DFT results

[r²SCAN] BaBiO6Sb (space group No. 149): calculated direct band gap = 2.445 eV
[r²SCAN] O2SSc2 (space group No. 164): position of the strongest infrared absorption band = 409 1/cm, absolute infrared intensity of the most intense band = 2774 km/mol, infrared intensity sum = 5230 km/mol, highest polar LO phonon frequency = 627 1/cm